Cu2Bi5O12 (C2/m, no. 12); r²SCAN; site moments (Cu): 1.00 μB
CoFeSi2 (P2_1, no. 4); r²SCAN; site moments (Fe): 0.74 μB; site moments (Co): 0.50 μB
NpPbF6 (Fm-3m, no. 225); r²SCAN; site moments (Np): 2.58 μB
EuSrBr2F2 (P4mm, no. 99); r2SCAN+rVV10; site moments (Eu): 6.77 μB
EuKFr2F6 (Fm-3m, no. 225); r²SCAN; site moments (Eu): 5.87 μB
CuRhO3 (Cmmm); r²SCAN; site moments (Rh): 0.20 μB
CoCaTeO6 (Cc, no. 9); r2SCAN+U; site moments (Co): 0.91 μB
PtRh2Ni (P4/mmm, no. 123); r²SCAN; site moments (Ni): 1.04 μB; site moments (Rh): 0.55 μB; site moments (Pt): 0.25 μB